First-principles data

compound & space group & case & method & remark & γ$_{surf}$ [J/m^2] \\
\hline
Sr$_{2}$NiO$_{4}$(2 1 0) & Fd$\bar{3}$m, #227 & - & DFT-r2SCAN & perhaps lowered by a distortion & 0.19 \\
Ti$_{5}$Os$_{8}$Ge$_{3}$(2 1 0) & Pm$\bar{3}$m, #221 & - & DFT-r2SCAN & may be polar & 2.96 \\
NaSr$_{4}$O$_{4}$F(1 0 0) & I4/m, #87 & - & DFT-PBEsol & - & 0.65 \\
TiTaCN(11$\bar{2}$0) & R3m, #160 & 4.6 Å slab & BEEF-vdW & doubtful: it includes the strain energy of another functional's geometry & 3.13 \\
Ta$_{4}$WMn(1 1 0) & P4/mmm, #123 & outermost layer Ta$_{4}$WMn, subsurface Ta$_{4}$WMn & DFT-r2SCAN & - & 2.89 \\
YRhGe & Pnma & (101) surface & DFT-r2SCAN & - & 1.20 \\
Sm$_{2}$Mo$_{2}$C$_{3}$(2 0 $\bar{1}$) & C2/m, #12 & - & DFT-r2SCAN & - & 1.91 \\
MgZn$_{3}$Te$_{4}$(1 1 0) & I$\bar{4}$2m, #121 & - & DFT-r2SCAN & - & 0.33 \\
SrCa$_{3}$Al$_{2}$Ge$_{2}$O$_{12}$(2 1 0) & P$\bar{4}$m2, #115 & - & r2SCAN+rVV10 & - & 1.23 \\
BaTe3O7 & P21/c & (011) surface & DFT-r2SCAN & - & 0.35 \\
LiO2 & Pbca & (001) surface & DFT-r2SCAN & - & 0.12 \\
AlCrP$_{2}$O$_{2}$N$_{4}$(1 0 0) & Cm, #8 & - & DFT-r2SCAN & - & 0.95 \\
Hf3ZrN & Pm & (201) surface & DFT-r2SCAN & - & 1.96 \\
Ce$_{3}$Ga(1 1 0) & Pm$\bar{3}$m, #221 & outermost layer a half layer of Ce, subsurface CeGa & DFT-r2SCAN & - & 1.15 \\
GaSiPSe(11$\bar{2}$0) & R3m, #160 & - & r2SCAN+rVV10 & - & 1.14 \\
Hf3TaGaSi & C2 & (110) surface & DFT-r2SCAN & - & 2.28 \\
Fe$_{5}$SiB$_{2}$(1 0 3) & I4/mcm, #140 & - & DFT-r2SCAN & - & 2.48 \\
NiGaSn(1 0 0) & F$\bar{4}$3m, #216 & spin-restricted & DFT-r2SCAN & - & 1.27 \\
Mg$_{2}$La$_{3}$Ag(1 1 0) & P4/mmm, #123 & 11.0 Å slab & PET-OMAD-S (machine-learned potential) & - & 0.69 \\
NaO3 & Imm2 & (010) surface, 13.5 Å film & DFT-r2SCAN & - & 0.61 \\
Mg$_{2}$SnGeP$_{4}$(0 0 1) & I$\bar{4}$, #82 & - & DFT-r2SCAN & may be polar & 0.92 \\
Ac2GaAlO6 & P4/mmm & (100) surface & DFT-r2SCAN & - & 1.57 \\
Sr$_{2}$LaAlO$_{5}$(0 1 1) & P2$_{1}$/c, #14 & - & DFT-r2SCAN & - & 1.03 \\
LiLa$_{2}$AgO$_{4}$(2 1 0) & P4/mmm, #123 & - & DFT-r2SCAN & - & 0.65 \\